- amorphous Hf72Si19Zr9 oxynitride with 50% N: r2SCAN+rVV10 (remark: a learned potential made the glass; this method failed its lab check; its conductivities tend to be low) Allen–Feldman thermal conductivity κ_AF at T = 600 K 0.910 W/mK
- amorphous Al52Hf32Si16 oxynitride with 10% N: r2SCAN+rVV10 (remark: a learned potential made the glass; this method failed its lab check; its conductivities tend to be low) Allen–Feldman thermal conductivity κ_AF at T = 100 K 0.371 W/mK, Allen–Feldman thermal conductivity κ_AF at T = 150 K 0.557 W/mK, Allen–Feldman thermal conductivity κ_AF at T = 200 K 0.703 W/mK, Allen–Feldman thermal conductivity κ_AF at T = 250 K 0.813 W/mK, Allen–Feldman thermal conductivity κ_AF at T = 400 K 1.00 W/mK, Allen–Feldman thermal conductivity κ_AF at T = 500 K 1.06 W/mK
- (TiO₂)₀.₉₁(SiO₂)₀.₀₉ glass: r2SCAN+rVV10 (remark: a learned potential made the glass; this method failed its lab check; its conductivities tend to be low) Allen–Feldman thermal conductivity κ_AF at T = 600 K 1.37 W/mK
- Al₀.₅Si₀.₅O₀.₉₁₂N₀.₅₅₉ glass: r2SCAN+rVV10 (remark: a learned potential made the glass; this method failed its lab check; its conductivities tend to be low) Allen–Feldman thermal conductivity κ_AF at T = 600 K 1.57 W/mK
- (SnO₂)₀.₄₆₈(SiO₂)₀.₃₀₉(ZnO)₀.₁₆(In₂O₃)₀.₀₆₄ glass: r2SCAN+rVV10 (remark: a learned potential made the glass; this method failed its lab check; its conductivities tend to be low) Allen–Feldman thermal conductivity κ_AF at T = 600 K 0.792 W/mK
- (In₂O₃)₀.₅₀₄(ZnO)₀.₄₉₆ glass: r2SCAN+rVV10 (remark: a learned potential made the glass; this method failed its lab check; its conductivities tend to be low) Allen–Feldman thermal conductivity κ_AF at T = 100 K 0.449 W/mK, Allen–Feldman thermal conductivity κ_AF at T = 150 K 0.580 W/mK, Allen–Feldman thermal conductivity κ_AF at T = 200 K 0.670 W/mK, Allen–Feldman thermal conductivity κ_AF at T = 250 K 0.730 W/mK, Allen–Feldman thermal conductivity κ_AF at T = 400 K 0.820 W/mK, Allen–Feldman thermal conductivity κ_AF at T = 500 K 0.846 W/mK
- Si₀.₅₃Y₀.₂₄Zr₀.₂₃O₁.₁₄₄N₀.₄₉ glass: r2SCAN+rVV10 (remark: a learned potential made the glass; this method failed its lab check; its conductivities tend to be low) Allen–Feldman thermal conductivity κ_AF at T = 100 K 0.404 W/mK, Allen–Feldman thermal conductivity κ_AF at T = 150 K 0.560 W/mK, Allen–Feldman thermal conductivity κ_AF at T = 200 K 0.671 W/mK, Allen–Feldman thermal conductivity κ_AF at T = 250 K 0.750 W/mK, Allen–Feldman thermal conductivity κ_AF at T = 400 K 0.887 W/mK, Allen–Feldman thermal conductivity κ_AF at T = 500 K 0.935 W/mK
- Si₅₇C₃₁N₁₂ glass (at.%, density 2.736 g/cm³): r2SCAN+rVV10 (remark: a learned potential made the glass; this method failed its lab check; its conductivities tend to be low) Allen–Feldman thermal conductivity κ_AF at T = 100 K 0.476 W/mK, Allen–Feldman thermal conductivity κ_AF at T = 150 K 0.734 W/mK, Allen–Feldman thermal conductivity κ_AF at T = 200 K 0.911 W/mK, Allen–Feldman thermal conductivity κ_AF at T = 250 K 1.03 W/mK, Allen–Feldman thermal conductivity κ_AF at T = 400 K 1.21 W/mK, Allen–Feldman thermal conductivity κ_AF at T = 500 K 1.27 W/mK
- In₁₉Sb₄₉Te₃₂ glass (at.%): r2SCAN+rVV10 (remark: a learned potential made the glass; this method failed its lab check; its conductivities tend to be low) Allen–Feldman thermal conductivity κ_AF at T = 600 K 0.171 W/mK
- C₅₆H₄₄ glass (density 2.308 g/cm³): r2SCAN+rVV10 (remark: a learned potential made the glass; the glass is under strong stress; this method failed its lab check; its conductivities tend to be low) Allen–Feldman thermal conductivity κ_AF at T = 100 K 0.397 W/mK, Allen–Feldman thermal conductivity κ_AF at T = 150 K 0.692 W/mK, Allen–Feldman thermal conductivity κ_AF at T = 200 K 0.958 W/mK, Allen–Feldman thermal conductivity κ_AF at T = 250 K 1.19 W/mK, Allen–Feldman thermal conductivity κ_AF at T = 400 K 1.69 W/mK, Allen–Feldman thermal conductivity κ_AF at T = 500 K 1.90 W/mK
- amorphous Nb50La27Al23 oxide: r2SCAN+rVV10 (remark: a learned potential made the glass; this method failed its lab check; its conductivities tend to be low) Allen–Feldman thermal conductivity κ_AF at T = 100 K 0.393 W/mK, Allen–Feldman thermal conductivity κ_AF at T = 150 K 0.538 W/mK, Allen–Feldman thermal conductivity κ_AF at T = 200 K 0.643 W/mK, Allen–Feldman thermal conductivity κ_AF at T = 250 K 0.718 W/mK, Allen–Feldman thermal conductivity κ_AF at T = 400 K 0.845 W/mK, Allen–Feldman thermal conductivity κ_AF at T = 500 K 0.886 W/mK
- amorphous La60Hf40 oxide: r2SCAN+rVV10 (remark: a learned potential made the glass; this method failed its lab check; its conductivities tend to be low) Allen–Feldman thermal conductivity κ_AF at T = 600 K 0.835 W/mK